DFT results

Within r²SCAN, Ga₂PbAu₂ in P6₃/mmc is found to have a crystal density of 11.38 g/cm³, a nearest-neighbor distance averaged over all atoms of 2.660 Å, a cell parameter a of 4.380 Å, a cell parameter along the c axis of 13.01 Å and an average distance from the Au site to its 8 nearest neighbors of 2.823 Å.
Within r²SCAN, Au₈Zr in I4/mmm is found to have a crystal density of 17.04 g/cm³, a nearest-neighbor distance averaged over all atoms of 2.905 Å, a cell parameter a of 8.957 Å, a cell parameter along the c axis of 4.049 Å and an average distance from the Zr site to its 12 nearest neighbors of 2.920 Å.
TcCrYCaO₆ in P2₁ was studied in r2SCAN+U, where its crystal density equals 5.51 g/cm³ and its energy relative to competing phases equals 15 meV per atom.
KSbP₂S₆ in P2₁ was studied in r2SCAN+rVV10, where its crystal density equals 2.82 g/cm³, its energy relative to competing phases equals -28 meV per atom and its atomisation energy per atom equals 3.51 eV per atom.
Within a learned potential, amorphous Si64Al28Ti8 oxynitride with 12% N is found to have a density (d) of 2.543 g/cm³, an atomic number density of 74.001 atoms/nm³ and a ⟨CN_cation⟩ of 4.116.
ordered BeSn₀.₅Si₀.₅P₂ in I4̄ was studied in r2SCAN+rVV10, where its crystal density equals 3.31 g/cm³, its energy relative to competing phases equals 15 meV per atom and its atomisation energy per atom equals 4.14 eV per atom.
Within r²SCAN, ordered Ta₀.₅Nb₀.₅RuCoPt in Pmmm (1/1 superlattice) is found to have a crystal density of 14.63 g/cm³, a nearest-neighbor distance averaged over all atoms of 2.657 Å, a cell parameter a of 3.745 Å, a lattice parameter b of 3.771 Å, a cell parameter along the c axis of 7.908 Å and an average distance from Nb to its 12 nearest neighbors of 2.705 Å.
Within r2SCAN+rVV10, amorphous silver-tellurium-selenium (5 at.% Ag, 70 at.% Te and 25 at.% Se) (remark: a learned potential made the glass) is found to have a mass per unit volume of 5.738 g/cm³, a modulus of elasticity of 20.695 GPa, a mean coordination number (MCN) of 2.573, a mean bond length of 2.768 Å and a formation energy relative to the pure elements of 0.101 eV per atom.
TaZr₂Te₆ in C2/m was studied in vdW-DF3-opt2, where its crystal density equals 7.34 g/cm³, its energy relative to competing phases equals 27 meV per atom and its total DOS at the Fermi energy equals 0.45 per eV per atom.
Within r²SCAN, Re₂FeN₃ in P4/mmm is found to have a crystal density of 12.27 g/cm³, an atomisation energy per atom of 5.73 eV per atom and a total DOS at the Fermi energy of 0.331 per eV per atom.
Within r2SCAN+rVV10, amorphous Ti51Zr49 oxide (remark: a learned potential made the glass) is found to have a mass per unit volume of 4.796 g/cm³, a modulus of elasticity of 133.706 GPa, a ⟨CN_cation⟩ of 6.245, a mean bond length of 2.053 Å and a formation energy relative to the pure elements of -3.476 eV per atom.
Within r²SCAN, IrNi₂Fe₂ in P2/m is found to have a crystal density of 11.66 g/cm³, an energy relative to competing phases of 46 meV per atom, an atomisation energy per atom of 5.26 eV per atom and a total DOS at the Fermi energy of 0.54 per eV per atom.
Within r²SCAN, Be₂Mo₂ZrC₄ in R3̄m is found to have a crystal density of 6.71 g/cm³, an atomisation energy per atom of 6.49 eV per atom and a total DOS at the Fermi energy of 0.035 per eV per atom.
YZr3N4 in Cmmm was studied in r²SCAN, where its crystal density equals 6.91 g/cm³, its energy relative to competing phases equals 22 meV per atom, its atomisation energy per atom equals 6.98 eV per atom and its total DOS at the Fermi energy equals 0.29 per eV per atom.
Within r²SCAN, InBa₂F₇ in Pna2₁ is found to have a crystal density of 5.41 g/cm³, an energy relative to competing phases of 8 meV per atom and an atomisation energy per atom of 4.95 eV per atom.
Within r²SCAN, Al₂Os₂Hf in I4/mmm is found to have a crystal density of 13.44 g/cm³, an energy relative to competing phases of -46 meV per atom and an atomisation energy per atom of 6.69 eV per atom.
AlZn₂CuTe₄ in I4̄2m was studied in r²SCAN, where its crystal density equals 5.43 g/cm³, its energy relative to competing phases equals 0 meV per atom and its atomisation energy per atom equals 2.94 eV per atom.
Within optB86b-vdW, SbBrCl₃ in P1 is found to have a crystal density of 3.32 g/cm³ and an energy relative to competing phases of 57 meV per atom.
AlIn₂Cu₃O₆ in P6₃/mcm was studied in r2SCAN+U, where its crystal density equals 6.07 g/cm³ and its energy relative to competing phases equals 37 meV per atom.
Within r2SCAN+rVV10, Sn₂SiSe₆ in Ibam is found to have a crystal density of 4.47 g/cm³, an energy relative to competing phases of 80 meV per atom and an atomisation energy per atom of 3.49 eV per atom.
Within r²SCAN, SiO₂ in C2/m is found to have a crystal density of 1.81 g/cm³. Experiment gives SiO2 (hexagonal quartz-like) a density of 2.65 g/cm³.
a-Si₂₆.₅Na₁₃.₇O₅₉.₈ was studied in r2SCAN+rVV10 (remark: a learned potential made the glass), where its volumetric mass density equals 2.35 g/cm³.
AlHf₂ in Cmcm was studied in GGA-PBEsol, where its crystal density equals 10.92 g/cm³, its nearest-neighbor distance averaged over all atoms equals 2.938 Å, its cell parameter a equals 3.137 Å, its lattice parameter b equals 15.15 Å, its cell parameter along the c axis equals 4.912 Å and its average distance from the Hf site to its 12 nearest neighbors equals 3.027 Å. In experiments on AlHf2 (I4/mcm), the density is 10.283 g/cm³ (X-ray).
Within r²SCAN, VBaSe₄ in P2₁/c is found to have a crystal density of 4.53 g/cm³, an energy relative to competing phases of 77 meV per atom and an atomisation energy per atom of 3.97 eV per atom.